Within r2SCAN+rVV10, CeTlLiBr₆ (P3̄1c) is found to have an ab-plane hole mass of 1.1 m0 and a hole effective mass along [001] of 0.71 m0.

Within r²SCAN, Y₂OC₂N₄ (C2/c) is found to have a hole effective mass at 6° from the a* axis of 1.2 m0, a m_h* (6° from c) of 1.7 m0 and a hole effective mass along [010] of 6.2 m0.

Within r2SCAN+rVV10, NpLiNaSe₃ (P2₁/m) is found to have a hole effective mass along [010] of 2.3 m0, a hole eff. mass (10° from [101]) of 7.6 m0 and a hole effective mass at 25° from the a axis of 25 m0.

Within r²SCAN, SrCu2(SeO3)2Cl2 (P21) is found to have a hole effective mass along [010] of 7.4 m0 and a hole effective mass at 22° from the a axis of 31 m0.

KGaGeO4 (P31c) was studied in r²SCAN, where its ab-plane hole mass equals 13 m0 and its hole effective mass along [001] equals 1.9 m0.

Within r2SCAN+rVV10, 2H-MoSeS is found to have an ab-plane hole mass of 0.75 m0 and a hole effective mass along [001] of 1.1 m0.

SnO₂Se₂Cl₈ (C2/c) was studied in r2SCAN+rVV10, where its hole eff. mass (4° from [101̄]) equals 2.6 m0, its hole effective mass along [010] equals 7.7 m0 and its hole effective mass at 24° from the a* axis equals 8.3 m0.

Within r2SCAN+rVV10, Gd4Po3S4 (C2/m) is found to have a hole eff. mass (7° from [101̄]) of 0.19 m0, a hole eff. mass (7° from [101]) of 0.76 m0 and a hole effective mass along [010] of 3.7 m0.

Sn₂Zn₂As₃P (C2) was studied in r2SCAN+rVV10, where its hole effective mass at 19° from the a axis equals 0.23 m0, its hole effective mass along [010] equals 0.36 m0 and its valence-band hole effective mass at an angle of 19° to the reciprocal axis c* equals 0.80 m0.

Within r²SCAN, Cs2RbHgH5 (I4/mcm) is found to have an ab-plane hole mass of 0.90 m0 and a hole effective mass along [001] of 1.5 m0.

Mo₂O₁₁P₂ (Pnma) was studied in r²SCAN, where its hole effective mass along [010] equals 2.6 m0, its hole effective mass along [001] equals 14 m0 and its effective hole mass parallel to a equals 15 m0.

Within r2SCAN+rVV10, CsInCl4 (I41/a) is found to have an ab-plane hole mass of 10 m0 and a hole effective mass along [001] of 43 m0.

Within r2SCAN+rVV10, Al₄MnCdSe₈ (P4̄) is found to have an ab-plane hole mass of 3.3 m0 and a hole effective mass along [001] of 2.1 m0.

Tl₄RbBr₂Cl₃ (Immm) was studied in r2SCAN+rVV10, where its hole effective mass along [010] equals 0.41 m0, its effective hole mass parallel to a equals 0.79 m0 and its hole effective mass along [001] equals 4.0 m0.

SnMgLa₂O₆ (R3̄) was studied in r²SCAN, where its ab-plane hole mass equals 2.7 m0 and its hole effective mass along [001] equals 1.4 m0.

C₄H₆S₃ (P2₁/c) was studied in r2SCAN+rVV10, where its valence-band hole effective mass at an angle of 9° to the reciprocal axis c* equals 6.1 m0, its hole effective mass along [010] equals 6.7 m0 and its hole effective mass at 9° from the a axis equals 16 m0.

Cs2PoI4 (I4/mmm) was studied in r2SCAN+rVV10, where its ab-plane hole mass equals 4.4 m0 and its hole effective mass along [001] equals 30 m0.

Within r²SCAN, gasparite-(La) (LaAsO₄) is found to have a hole effective mass along [010] of 2.0 m0, a hole effective mass at 6° from the a axis of 7.6 m0 and a valence-band hole effective mass at an angle of 6° to the reciprocal axis c* of 8.1 m0.

Within r2SCAN+rVV10, PdSe2O5 (C2/c) is found to have a hole effective mass along [001] of 0.92 m0 and a hole effective mass along [010] of 10 m0.

BiMgAtO6 (P312) was studied in r²SCAN, where its ab-plane hole mass equals 0.62 m0 and its hole effective mass along [001] equals 0.55 m0.

Within r²SCAN, KAsP2O8 (P-3) is found to have an ab-plane hole mass of 4.1 m0 and a hole effective mass along [001] of 2.4 m0.

Pb9TiO11 (P4) was studied in r2SCAN+rVV10, where its ab-plane hole mass equals 2.2 m0 and its hole effective mass along [001] equals 2.3 m0.

Cs₂ZrAs₂O₈ (P3̄) was studied in r²SCAN, where its ab-plane hole mass equals 20 m0 and its hole effective mass along [001] equals 38 m0.

Within r²SCAN, MoBi₁₄O₂₄ (I4/m) is found to have an ab-plane hole mass of 3.0 m0 and a hole effective mass along [001] of 7.9 m0.

SiS₂O₈ (C2/m) was studied in r2SCAN+rVV10, where its valence-band hole effective mass at an angle of 6° to the reciprocal axis c* equals 1.8 m0, its hole effective mass at 6° from the a axis equals 6.2 m0 and its hole effective mass along [010] equals 13 m0.

arsenopyrite-type RuSbS was studied in r²SCAN, where its hole effective mass along [010] equals 0.71 m0, its hole effective mass at 9° from the a axis equals 0.80 m0 and its valence-band hole effective mass at an angle of 9° to the reciprocal axis c* equals 1.5 m0.

MoTlH₂Cl₈ (P1̄) was studied in r2SCAN+U+rVV10, where its m_h* (3° from c) equals 1.9 m0, its hole effective mass at 22° from the a axis equals 2.6 m0 and its effective hole mass at 21 degrees from the direction perpendicular to the a–c plane equals 7.5 m0.

MgMo₂O₁₀P₂ (P1̄) was studied in r2SCAN+U, where its hole effective mass along [011] equals 0.46 m0 and its hole eff. mass (22° from [11̄1]) equals 37 m0.

Within r²SCAN, CuLi₂P₂O₇ (C2/c) is found to have a m_h* (20° from c) of 11 m0, a hole effective mass at 20° from the a* axis of 19 m0 and a hole effective mass along [010] of 21 m0.

Within r²SCAN, K2HF (R-3m) is found to have an ab-plane hole mass of 3.2 m0.

Within r2SCAN+rVV10, UGd₃O₄Br₄ (Amm2) is found to have a hole effective mass along [010] of 5.2 m0 and an effective hole mass parallel to a of 9.4 m0.

Within r2SCAN+rVV10, InNaBr₃ (R3) is found to have an ab-plane hole mass of 3.6 m0 and a hole effective mass along [001] of 1.6 m0.